1. rhombohedral BGaP₂ (space group R3m): PET-OMat-S (machine-learned potential) cell volume V (hexagonal axes, Z = 3) 192.7 Å³, volume per atom 16.05 Å³
2. trigonal SrCmIO₆ (space group P3̄1c): r²SCAN unit cell volume 281.9 Å³, number of atoms in the cell 18